According to r2SCAN, YCo6Sn6 (space group P6/mmm) has a N(E_F) of 0.60 per eV per atom.